formula & symmetry & system & method & remark & result \\
\hline
Mg3PdAl3Ge2 & P-62m & As substituting for Ge, 25% As & r2SCAN & - & density of states N(E) averaged over approximately E$_F$ ± 0.4 eV 0.160 states/eV per atom \\
NaNiO$_2$ & P2$_1$/c & - & HSE12s & - & computed band gap 2.5 eV \\
amorphous Zn70Ga15Si15 oxide & - & - & r²SCAN with HSE06's shift & a learned potential made the glass & refractive index at 633 nm 1.865 \\
Ag3P11 & Cm & - & r2SCAN & - & net spin moment 0.0 μB per atom \\